Simulation summary

With r2SCAN, we obtain for CaPtZnGa2 (#44) a 3d-projected local density of states at the Fermi level per eV per calcium atom of 0.40, a 5d-projected local density of states at the Fermi level per eV per platinum atom of 0.28, a 3d-projected local density of states at the Fermi level per eV per zinc atom of 0.015, a 4s-projected local density of states at the Fermi level per eV per gallium atom of 0.053 and a 4p-projected local density of states at the Fermi level per eV per gallium atom of 0.51.
With r2SCAN, we obtain for ScNiAs2 (P4/nmm) a 3d-projected local density of states at the Fermi level per eV per scandium atom of 0.79, a 3d-projected local density of states at the Fermi level per eV per nickel atom of 1.33, a 4s-projected local density of states at the Fermi level per eV per arsenic atom of 0.027 and a 4p-projected local density of states at the Fermi level per eV per arsenic atom of 0.45.
Calculations on Nb3V3B4 (#38) with r2SCAN yield a 4d-projected local density of states at the Fermi level per eV per niobium atom of 0.29, a 3d-projected local density of states at the Fermi level per eV per vanadium atom of 0.61 and a 2p-projected local density of states at the Fermi level per eV per boron atom of 0.073.
With r2SCAN, we obtain for BiSc6Se2S3 (#12) a 6s-projected local density of states at the Fermi level per eV per bismuth atom of 0.004, a 6p-projected local density of states at the Fermi level per eV per bismuth atom of 0.13, a 3d-projected local density of states at the Fermi level per eV per scandium atom of 0.72, a 4p-projected local density of states at the Fermi level per eV per selenium atom of 0.055 and a 3p-projected local density of states at the Fermi level per eV per sulfur atom of 0.034.